When CoIr in I4_1/amd is calculated with r2SCAN, the D(EF) is 0.95 per eV per atom.
We ran r2SCAN on Co2Ga5Zn in P4_2/m and found that its D(EF) is 0.21 per eV per atom.
We ran r2SCAN on Pd5BiSe in P4/mmm and found that its D(EF) is 0.58 per eV per atom.
We ran r²SCAN+U on La4Ni3O10 in Cmce and found that its D(EF) is 0.11 per eV per atom.
When MoNbTi in Fmm2 is calculated with r2SCAN, the D(EF) is 1.19 per eV per atom.
We ran r2SCAN on GaPt2Sr2 in Immm and found that its D(EF) is 0.39 per eV per atom.
We ran r2SCAN on BaMg12 in I4/mmm and found that its D(EF) is 0.38 per eV per atom.
We ran r2SCAN on Co6MgY12 in Im-3 and found that its D(EF) is 1.02 per eV per atom.
We ran r2SCAN on stannite Cu2Se4SnZn and found that its D(EF) is 0.004 per eV per atom.
We ran r2SCAN on Cu4Ga3MgY2 in P-4m2 and found that its D(EF) is 0.55 per eV per atom.
When C15Fe5La12 in P-62m is calculated with r2SCAN, the D(EF) is 0.21 per eV per atom.
When CoGeNO in P4/mmm is calculated with r2SCAN, the D(EF) is 0.21 per eV per atom.